Simulation summary

rVV10 run on C6H11NS5 (P1) (remark: doubtful) finished: average electron effective mass = 2.88 mₑ
r2SCAN+rVV10 run on Br6 K1 Sb1 Tl2 (R3) finished: electron effective mass m_n* (density of states) = 1.5 mₑ, effective density of states in the conduction band at 300 K = 4.8e+19 cm^-3, energy difference between the first and second conduction bands = 0.42 eV, m_h* = 4.9 mₑ, DOS effective mass m*_DOS (holes) = 4.5 mₑ, effective density of states in the valence band at 300 K = 2.4e+20 cm^-3
r2SCAN with HSE06 band edges run on AgSO3F (P21), N on O's site, site 2a at 0.06 0.27 0.75, in the growth that favours it most (remark: further charges may be stable) finished: E_f(q = 0, E_F = E_VBM) = 2.91 eV, E_f(q = -1, E_F = E_VBM) = 5.18 eV
r2SCAN meta-GGA run on Cs2OsO2F4 (I4/mmm) finished: basal-plane hole effective mass = 35 mₑ